{"formula": "Sr6Rh2Sn", "sg": "Immm", "xc": "DFT (r2SCAN)", "strontium 4d density of states at the Fermi energy per eV per strontium atom": 0.24, "rhodium 4d density of states at the Fermi energy per eV per rhodium atom": 0.22, "tin 5s density of states at the Fermi energy per eV per tin atom": 0.015, "tin 5p density of states at the Fermi energy per eV per tin atom": 0.28}
{"formula": "P3N3Cl3F3", "sg": "Cmc21", "xc": "r²SCAN+rVV10", "remark": "without LO-TO splitting", "ω_max(Γ) [cm⁻¹]": 1244}
{"formula": "VMn2Fe5", "sg": "I4/mmm, No. 139", "xc": "DFT (r2SCAN)", "magnetization [T]": 1.95, "spin polarization of the density of states at the Fermi level [%]": -71}
{"formula": "HfVCl6", "sg": "P-31c, No. 163", "xc": "Boltzmann equation in r²SCAN+U+rVV10", "wave-like tunneling fraction of the lattice thermal conductivity at 300 K from the Boltzmann transport equation with r2SCAN+U [%]": 4.89, "mean relative phonon linewidth at 300 K (dispersion-corrected r2SCAN+U) [%]": 1.6}
{"formula": "CoNi2", "sg": "I41/amd, No. 141", "xc": "DFT (r2SCAN)", "spectral width of the indefinite-permittivity range [eV]": 0.00, "average interband ε₂ between 800 and 2500 nm": 42}
{"formula": "I-42d CdSnP2(110) on F-43m BeTe(110)", "xc": "r²SCAN+rVV10", "remark": "not checked against measurements", "valence band offset (CdSnP2 relative to BeTe) [eV]": -0.17, "conduction band offset (CdSnP2 relative to BeTe) [eV]": -1.36}
{"formula": "K2AuCl4", "sg": "P4/mmm, No. 123", "xc": "DFT (r2SCAN)", "ΔH_f [eV/atom]": -1.46}
{"formula": "Cd4Co", "sg": "I4/m, No. 87", "case": "+2.25% biaxial strain in the (001) plane, other dimensions held", "xc": "DFT (r2SCAN)", "remark": "doubtful", "wavenumber of the lowest-lying optical phonon at the Brillouin zone centre (negative if imaginary) [cm⁻¹]": 15.73}
{"formula": "LaZn2Ga", "sg": "P63/mmc, No. 194", "xc": "DFT (r2SCAN)", "real part of the relative permittivity at 633 nm": -8.4, "imaginary relative permittivity (2nk) at 633 nm": 23}
{"formula": "C15H13BrN2", "sg": "P-1, No. 2", "xc": "r²SCAN+rVV10", "E above hull [meV/atom]": 206, "atomization energy per atom [eV/atom]": 5.09, "D_calc [g/cm^3]": 1.66}
{"formula": "NiPd2Cu", "sg": "Fm-3m, No. 225", "case": "j: 0.3, double counting: fixed, bands: pbesol, kelvin: 600", "xc": "PBEsol+DMFT at 600 K with J = 0.3 eV and a fixed double counting, paramagnetic", "E_g (DMFT, paramagnetic) [eV]": 0.0, "largest long-lived local moment along one axis in paramagnetic DMFT [μB]": 0.83, "largest instantaneous local magnetic moment along one axis from DMFT [μB]": 1.05}
{"formula": "FrRbTe5", "sg": "Cm, No. 8", "xc": "r²SCAN+rVV10", "Fr-site V_zz [×10²¹ V/m²]": -10.8, "electric field gradient asymmetry η at the francium nucleus": 0.20, "Rb-site V_zz [×10²¹ V/m²]": -1.75, "electric field gradient asymmetry η at the rubidium nucleus": 0.09, "Rb quadrupolar coupling magnitude [MHz]": 5.65, "highest nuclear quadrupole resonance frequency of rubidium [MHz]": 2.83}
{"formula": "Ga2AlN3", "sg": "Imm2, No. 44", "case": "N-on-Al antisite", "xc": "r²SCAN with HSE06 band edges", "(2+/+) thermodynamic transition level above the valence band edge [eV]": 0.98, "(2+/+) thermodynamic transition level below the conduction band edge [eV]": 2.78, "(+/0) thermodynamic transition level above the valence band edge [eV]": 2.26, "donor ionization energy (+/0) [eV]": 1.51, "acceptor ionization energy (0/−) [eV]": 2.36, "(0/−) thermodynamic transition level below the conduction band edge [eV]": 1.40}
{"formula": "Pt2Cu5B", "sg": "Pbam, No. 55", "xc": "DFT (r2SCAN)", "average volume per atom [A^3/atom]": 11.9}
{"formula": "InGa2N3", "sg": "Cmc21, No. 36", "case": "(310) face", "xc": "r²SCAN+rVV10", "surface energy γ [J m-2]": 1.91}
{"formula": "LiAlGe", "sg": "F-43m", "xc": "DFT (r2SCAN)", "ε(0)": 16.9}